Simulation summary

When monoclinic Sc₂LiBr₆ (space group C2/c) is calculated with r2SCAN+rVV10 shifted to the HSE06 gap, the calculated offset of the absorption onset above the band gap is 0.20 eV, the optical absorption edge at 10 μm⁻¹ (direct transitions only) is 1.89 eV and the ideal solar conversion efficiency of a 0.5 micron thick PV cell without phonon-assisted absorption is 22.3 %.

When TaN (space group I41md) is calculated with r2SCAN shifted to the HSE06 gap+SOC, the calculated offset of the absorption onset above the band gap is 0.32 eV, the optical absorption edge at 10 μm⁻¹ (direct transitions only) is 1.73 eV, the optical absorption coefficient for vertical transitions at a wavelength of 589 nm is 24 per μm and the ideal solar conversion efficiency of a 0.5 micron thick PV cell without phonon-assisted absorption is 19.8 %.

We ran r2SCAN+rVV10 shifted to the HSE06 gap on monoclinic SnCaBa₂Se₄ (space group P2/m) and found that its calculated offset of the absorption onset above the band gap is 0.39 eV, its optical absorption edge at 10 μm⁻¹ (direct transitions only) is 2.97 eV, its optical absorption coefficient for vertical transitions at a wavelength of 589 nm is 0.00 per μm and its ideal solar conversion efficiency of a 0.5 micron thick PV cell without phonon-assisted absorption is 10.3 %.

When triclinic RuGd₆Cl₁₀ (space group P1̄) is calculated with r2SCAN+rVV10 shifted to the HSE06 gap, the calculated offset of the absorption onset above the band gap is 0.05 eV, the optical absorption edge at 10 μm⁻¹ (direct transitions only) is 1.57 eV, the optical absorption coefficient for vertical transitions at a wavelength of 589 nm is 8.6 per μm and the ideal solar conversion efficiency of a 0.5 micron thick PV cell without phonon-assisted absorption is 21.9 %.

We ran r2SCAN+U shifted to the HSE06 gap on rhombohedral RuTiF₆ (space group R3̄) and found that its calculated offset of the absorption onset above the band gap is 0.10 eV, its optical absorption edge at 10 μm⁻¹ (direct transitions only) is 2.13 eV, its optical absorption coefficient for vertical transitions at a wavelength of 589 nm is 5.5 per μm and its ideal solar conversion efficiency of a 0.5 micron thick PV cell without phonon-assisted absorption is 18.6 %.

We ran r2SCAN+rVV10 shifted to the HSE06 gap on K2TiSb2Se6 (space group C2/m) and found that its calculated offset of the absorption onset above the band gap is 0.05 eV, its optical absorption edge at 10 μm⁻¹ (direct transitions only) is 1.09 eV and its ideal solar conversion efficiency of a 0.5 micron thick PV cell without phonon-assisted absorption is 29.7 %.

We ran r2SCAN+rVV10 shifted to the HSE06 gap on In2SnI2Br2 (space group C2/m) and found that its calculated offset of the absorption onset above the band gap is 0.07 eV, its optical absorption edge at 10 μm⁻¹ (direct transitions only) is 2.75 eV, its optical absorption coefficient for vertical transitions at a wavelength of 589 nm is 3.9 per μm and its ideal solar conversion efficiency of a 0.5 micron thick PV cell without phonon-assisted absorption is 26.1 %.

We ran r2SCAN+rVV10 shifted to the HSE06 gap on Ba3AlAs3 (space group Cmce) and found that its calculated offset of the absorption onset above the band gap is 0.15 eV, its optical absorption edge at 10 μm⁻¹ (direct transitions only) is 2.01 eV, its optical absorption coefficient for vertical transitions at a wavelength of 589 nm is 11 per μm and its ideal solar conversion efficiency of a 0.5 micron thick PV cell without phonon-assisted absorption is 27.9 %.

We ran r2SCAN+rVV10 shifted to the HSE06 gap on monoclinic NpMg₂Rb₃S₆ (space group C2/m) and found that its calculated offset of the absorption onset above the band gap is 0.30 eV, its optical absorption edge at 10 μm⁻¹ (direct transitions only) is 2.81 eV, its optical absorption coefficient for vertical transitions at a wavelength of 589 nm is 0.81 per μm and its ideal solar conversion efficiency of a 0.5 micron thick PV cell without phonon-assisted absorption is 16.3 %.

We ran r2SCAN shifted to the HSE06 gap on monoclinic Pu₂PaNa₃N₆ (space group C2/m) and found that its calculated offset of the absorption onset above the band gap is 0.00 eV, its optical absorption edge at 10 μm⁻¹ (direct transitions only) is 1.37 eV and its ideal solar conversion efficiency of a 0.5 micron thick PV cell without phonon-assisted absorption is 33.6 %.

When SeF (space group P1) is calculated with r2SCAN+rVV10 shifted to the HSE06 gap, the calculated offset of the absorption onset above the band gap is 0.34 eV, the optical absorption edge at 10 μm⁻¹ (direct transitions only) is 3.12 eV, the optical absorption coefficient for vertical transitions at a wavelength of 589 nm is 0.00 per μm and the ideal solar conversion efficiency of a 0.5 micron thick PV cell without phonon-assisted absorption is 16.0 %.

When monoclinic Th₂CeSr₃P₆ (space group C2/m) is calculated with r2SCAN+rVV10 shifted to the HSE06 gap, the calculated offset of the absorption onset above the band gap is 0.41 eV, the optical absorption edge at 10 μm⁻¹ (direct transitions only) is 1.51 eV, the optical absorption coefficient for vertical transitions at a wavelength of 589 nm is 32 per μm and the ideal solar conversion efficiency of a 0.5 micron thick PV cell without phonon-assisted absorption is 21.1 %.